First-principles data

formula & space group & case & expt. & functional & remark & result \\
\hline
Sc4NiIr2 & R-3m & - & - & r2SCAN & - & N(EF) with SOC 0.55 per eV per atom; cohesive energy Ec including the spin-orbit interaction 5.60 eV atom⁻¹ \\
BaAl2As2O7 & R32, No. 155 & - & - & r2SCAN & - & rigidity modulus 25.5 GPa; modulus of elasticity 68.2 GPa; lateral contraction ratio ν 0.34; mass per unit volume 3.83 g/cm³; bulk modulus of elasticity 66.5 GPa; elastic anisotropy index Aᵁ 1.6 \\
Sr2GeS4 & P2_1/m, No. 11 & free holes & - & HSE06 + SOC & - & Seebeck coefficient α for a doping density of 1e+18/cm³ at 300 K 541 μV K⁻¹; Seebeck coefficient α for a doping density of 1e+19/cm³ at 300 K 345 μV K⁻¹; Seebeck coefficient α for a doping density of 1e+20/cm³ at 300 K 168 μV K⁻¹; Seebeck coefficient α for a doping density of 1e+21/cm³ at 300 K 36 μV K⁻¹ \\
CaAuSn2 & Cmcm, No. 63 & - & - & r2SCAN & - & mean atomic volume 24.8 Å³/atom \\
Bi3MgZn2O8 & P-1, No. 2 & - & - & r2SCAN & - & lowest plasma energy ħω_p over all polarisations 0.86 eV; plasma frequency anisotropy ωp,mid/ωp,max along the principal axes 0.85; total solar absorptance of a smooth, flat surface 83 %; light transmittance τv of a layer of thickness 10 nm under daylight illumination 79 %; −Re(ε)/Im(ε) at a wavelength of 633 nm 0.00; reflectance R at λ = 633 nm 16 % \\
Zr3Ag3Cu2 & P-62m, No. 189 & - & - & PET-OMAD-S (machine-learned potential) & - & elastic stiffness coefficient c44 60.40 GPa; ν_VRH 0.376; speed of sound (longitudinal, polycrystalline) 4.196 km s⁻¹; transverse elastic wave velocity in the polycrystal 1.870 km s⁻¹; ΘD (elastic) 241.6 K \\
TaNbMn4 & P-3m1, No. 164 & - & - & r2SCAN & - & calculated Eg 0.00 eV \\
SrCuSb & I4_1md, No. 109 & - & - & r²SCAN+rVV10 & - & threshold photon energy ħω_ib for interband absorption 1.04 eV; solar absorptance αs (opaque) 59 %; luminous transmittance of a 10 nm thick film 29 %; spectral width of the indefinite-permittivity range 0.00 eV; avg. Im ε_inter for λ from 800 to 2500 nm 2.2 \\
film of cubic TaN(100) on cubic KCl(100) & - & - & - & r²SCAN+rVV10 & - & shortest nearest-neighbour distance across the interface 2.95 Å; interface dipole 1.72 eV \\
Zn8(SO)(O2)7 & R3, No. 146 & - & - & r2SCAN & - & r2SCAN electronic dielectric constant 4.08 \\
orthorhombic copper zinc silicon selenide & - & external pressure of 2 GPa & Cu2ZnSiSe4 (wurtz-stannite, Pmn21) at ambient pressure: smallest direct gap = 2.35 eV (300 K) & HSE06 & - & calculated minimum direct energy gap 1.822 eV; median energy of optical transitions 6.178 eV \\
barium tungstate-II & - & O monovacancy, 4e site at (0.22, 0.73, 0.55), most favorable growth conditions for the defect & - & r²SCAN with HSE06 band edges & further charges may be stable & defect formation energy at the valence band maximum (q = +2) -5.44 eV; defect formation energy at the valence band maximum (q = +1) -1.65 eV; defect formation energy at the valence band maximum (q = 0) 2.18 eV \\
Ba3(VO)2(PO4)4 & P-1, No. 2 & W atom occupying a vanadium lattice site & - & r²SCAN with HSE06 band edges & further charges may be stable & E(+/0) - E_VBM 2.19 eV; E_CBM - E(+/0) 1.02 eV \\
gamma-yttrium pyrosilicate & P2_1/c, No. 14 & n-type carriers & - & HSE06 + SOC & - & Seebeck coefficient α for a doping density of 1e+18/cm³ at 600 K -499 μV K⁻¹; Seebeck coefficient α for a doping density of 1e+19/cm³ at 600 K -303 μV K⁻¹; Seebeck coefficient α for a doping density of 1e+20/cm³ at 600 K -129 μV K⁻¹; Seebeck coefficient α for a doping density of 1e+21/cm³ at 600 K -41 μV K⁻¹ \\
FeCo14Ge & P4/mmm, No. 123 & - & - & r2SCAN & - & volume magnetization μ0M 1.83 T; Fermi-level spin polarization -60 % \\
Zr2GaSi2Sb & Cmcm, No. 63 & - & - & r2SCAN & - & rigidity modulus 81 GPa; modulus of elasticity 197 GPa \\
diamond cubic Si & Fd-3m & Te on Si's site next to Te on Si's site & - & HSE06 & - & E(2+/+) - E_VBM 0.83 eV; E_CBM - E(2+/+) 0.31 eV; E(+/0) - E_VBM 1.06 eV; E_CBM - E(+/0) 0.09 eV \\
C8H8CaO8 & P-1, No. 2 & - & - & r²SCAN+rVV10 & - & average QTAIM atomic volume of Ca 11.7 Å^3; average QTAIM atomic volume of H 2.8 Å^3; average QTAIM atomic volume of C 8.5 Å^3; average QTAIM atomic volume of O 15.9 Å^3 \\
Ag4Cd2Si2Se7S & Pm, No. 6 & - & - & MS-PBEl & - & average electron effective mass 0.13 m0 \\
Rb3Mg2MnCl9 & P-3m1, No. 164 & - & - & HSE06 & - & calculated lowest direct bandgap 5.37 eV \\
InCrVF6 & P312, No. 149 & - & - & r²SCAN + SOC & - & μ₀M_spin 0.47 T \\
LiCrGe2O6 & C2/c, No. 15 & - & - & r²SCAN + SOC & - & μ₀M_spin 0.31 T \\
Sr2YScAg4Zn4 & C2/m, No. 12 & - & - & SevenNet-l3i5 (machine-learned potential) & - & mean atomic volume 23.4 Å³/atom \\
K2SrNb6Cl18 & R-3, No. 148 & - & - & r2SCAN & - & B0 24 GPa \\
sodium peroxide & P6_3/mmc, No. 194 & - & - & AM05 & - & lowest Γ-point phonon frequency excluding acoustic modes (imaginary reported as negative) 91.23 cm-1; average high-frequency dielectric constant 2.633; mean long-wavelength refractive index 1.623; birefringence (ne − no) 0.165 \\
Zr2SSeTe2 & P3m1, No. 156 & uniaxially strained by +1% along [11-20] & - & r²SCAN+D3(BJ) & - & mean density of states in a window of roughly ±0.2 eV centred on EF 0.112 states/eV per atom; E_strain 0.664 meV per atom; uniaxial tensile stress (negative in compression) 0.838 GPa \\
BiZnO3 & R3, No. 146 & N atom occupying an O lattice site, 9b position, fractional coordinates 0.01, 0.31, 0.88, equilibrated with the material's decomposition products & - & r²SCAN with HSE06 band edges & - & defect formation energy at the valence band maximum (q = +1) 4.08 eV; defect formation energy at the valence band maximum (q = -1) 5.91 eV \\
Hf2Zr3N4 & P-3m1, No. 164 & - & - & Meep, on r²SCAN & - & wire-grid PER at 365 nm 12.5 dB; optical transmission through the wire-grid polarizer (WGP) at 365 nm 61 % \\
V2Sn & I4/mmm, No. 139 & biaxially strained by +1% in the (100) plane & - & r²SCAN+SOC & - & mean atomic volume 15.8 Å³/atom \\
In4AsBi3 & P-43m, No. 215 & constrained to the Ga4AsBi3 lattice & - & r2SCAN & - & average distance from each atom to its closest neighbor 2.607 Å; avg. NN distance at the In site (4 neighbors) 2.679 Å \\
Se2S & P21 & - & - & r²SCAN+rVV10 & - & electron effective mass for density of states calculations 2.1 m0; conduction band effective density of states Nc at 300 K 7.6e+19 cm⁻³; spacing of the two lowest CBs 0.00 eV; hole effective mass 1.1 m0; hole density-of-states effective mass 1.7 m0; effective valence band density of states (300 K) 5.4e+19 cm⁻³ \\
EuRh2Si2 & I4/mmm, No. 139 & - & - & r2SCAN & - & formation energy per atom -1.07 eV atom⁻¹ \\